DFT results

| Compound | Symmetry | System | experiment | Method | Remark | Result |
|---|---|---|---|---|---|---|
| hexagonal lithium borohydride | - | - | - | r²SCAN | - | average ion-clamped dielectric constant 2.36 |
| Ir<sub>3</sub>CoSr<sub>4</sub>O<sub>12</sub> | P-1, no. 2 | - | - | r2SCAN+U | - | EFG tensor eigenvalue V<sub>zz</sub> for Co 9.32 ×10²¹ V/m²; Co-site field-gradient asymmetry parameter 0.56; magnitude of e²qQ/h at the Co site 94.6 MHz; max. NQR freq. (Co) 19.6 MHz |
| VSrF<sub>7</sub> | P2<sub>1</sub>/m, no. 11 | - | - | r²SCAN | - | E<sub>form</sub> -3.3 eV per atom |
| arsenopyrite-type FeSbS | - | self-trapped hole polaron | - | r²SCAN | no self-trapped carrier was found | energy gain of the trapped state over the delocalized state 0.00 eV |
| AuV<sub>2</sub> | C2/m, no. 12 | - | - | r²SCAN | - | elastic stiffness C11 242 GPa; elastic stiffness C12 116 GPa; elastic stiffness C13 112 GPa; elastic stiffness C22 189 GPa; elastic stiffness C23 145 GPa; elastic stiffness C33 215 GPa |
| AuMgCsS<sub>2</sub> | Cmme, no. 67 | - | - | r2SCAN+rVV10 | - | average Cs Bader charge 0.82 e; average Mg Bader charge 1.67 e; average Au Bader charge -0.03 e; average S Bader charge -1.23 e |
| Pt<sub>2</sub>TiS<sub>2</sub>Se<sub>4</sub> | P3m1, no. 156 | at a pressure of 0.5 GPa | - | rVV10 | - | B<sub>0</sub> 52 GPa |
| Cu<sub>2</sub>SrGeS<sub>4</sub> | P3<sub>1</sub>21, no. 152 | - | - | HSE06 | - | E<sub>form</sub> -0.9 eV per atom |
| NbTeSe | R3m, no. 160 | - | - | r2SCAN+rVV10 | - | net magnetization 0.3 μB per atom |
| Zr<sub>9</sub>S<sub>2</sub> | I4<sub>1</sub>/amd, no. 141 | sulfur–zirconium anti-site defect pair, charge: 0 | - | r²SCAN | - | antisite pair formation energy (nearby sites) 2.33 eV |
| Cu<sub>3</sub>OF<sub>5</sub> | P-1, no. 2 | - | - | r2SCAN shifted to the HSE06 gap | - | n (λ = 589 nm, E at 47° to b) 2.16; refractive index at 589 nm in a direction 25° from the a axis 2.90; n (λ = 589 nm, E at 38° to c) 3.56 |
| Fe<sub>5</sub>SbP<sub>6</sub>O<sub>24</sub> | P1, no. 1 | - | - | HSE06 | - | size of the largest magnetic moment inside any iron atomic sphere 4.07 μB |
| GaScN<sub>2</sub> | P6<sub>3</sub>mc, no. 186 | - | - | r²SCAN | - | calculated minimum direct energy gap 3.01 eV |
| GaAl2PAs2 | P3m1 | at 2 GPa | - | PBEsol | - | mean atomic volume 21 A^3/atom |
| AuIr<sub>3</sub>La<sub>8</sub>Te<sub>4</sub> | R-3m, no. 166 | - | - | r2SCAN+rVV10 | - | PDOS(E<sub>F</sub>) of lanthanum 5d orbitals per eV per atom of La 0.91; PDOS(E<sub>F</sub>) of lanthanum 4f orbitals per eV per atom of La 0.095; PDOS(E<sub>F</sub>) of iridium 5d orbitals per eV per atom of Ir 0.11; PDOS(E<sub>F</sub>) of gold 5d orbitals per eV per atom of Au 0.026; PDOS(E<sub>F</sub>) of tellurium 5s orbitals per eV per atom of Te 0.013; PDOS(E<sub>F</sub>) of tellurium 5p orbitals per eV per atom of Te 0.23 |
| InCu<sub>3</sub>Te<sub>4</sub> | P-4m2, no. 115 | - | - | r2SCAN+rVV10 | - | shear elastic modulus 14.5 GPa; Young's modulus E 40.1 GPa; negative ratio of transverse to axial strain 0.38; crystallographic density D<sub>x</sub> 6.26 g cm⁻³; bulk modulus −V(∂P/∂V) 58.1 GPa; universal anisotropy index (5G_V/G<sub>R</sub> + K<sub>V</sub>/K<sub>R</sub> − 6) 1.3 |
| pyrite-type ruthenium ditelluride | - | - | density 9.066 g/cm³ (pyrite) | r²SCAN | - | crystallographic density D<sub>x</sub> 8.85 g cm⁻³; energy relative to competing phases 11 meV per atom; cohesive energy (E<sub>coh</sub>) 4.00 eV per atom |
| AlZn<sub>4</sub>Cu<sub>2</sub> | Cmmm, no. 65 | - | - | r²SCAN | - | bare conduction-electron plasma energy E<sub>p</sub> 6.86 eV; minimum principal-axis bare plasma energy ħω_p,min 6.42 eV; position of the lowest plasmon resonance 14.06 eV; −ε<sub>1</sub>/ε<sub>2</sub> at 633 nm 0.59; solar-weighted absorptance of an optically thick sample 26 %; luminous transmittance of a 10 nm thick film 12 % |
| Pt<sub>9</sub>Y<sub>2</sub>Ba | R-3m, no. 166 | - | - | r²SCAN | - | B<sub>0</sub> 171 GPa |
| CeCm(PO<sub>4</sub>)<sub>2</sub> | I-4m2, no. 119 | - | - | HSE06 | - | calculated band gap 4.5 eV |
| LiGa(SeO4)2 | C2/m | - | - | r²SCAN | - | electron effective mass 0.54 m_0 |
| VCu<sub>2</sub>RbS<sub>4</sub> | Ama2, no. 40 | - | - | r²SCAN | - | shear elastic modulus 13 GPa; Young's modulus E 33 GPa |
| Al<sub>2</sub>InP<sub>3</sub> | Cc, no. 9 | negative charge carriers (e⁻) | - | HSE06 + SOC | - | Seebeck coefficient α for a doping density of 1e+18/cm³ at 900 K -616 uV/K; Seebeck coefficient α for a doping density of 1e+19/cm³ at 900 K -419 uV/K; Seebeck coefficient α for a doping density of 1e+20/cm³ at 900 K -231 uV/K; Seebeck coefficient α for a doping density of 1e+21/cm³ at 900 K -84 uV/K |
| CuSmBaS<sub>3</sub> | Cmcm, no. 63 | - | - | r2SCAN shifted to the HSE06 gap | 4f levels left out | calculated absorption onset relative to the band gap 0.58 eV; direct absorption onset at α = 10 μm⁻¹ 3.81 eV; absorption coefficient at 589 nm from direct transitions 0.00 per μm; ideal solar cell efficiency for a 0.5 μm thick absorber with direct absorption only 7.3 % |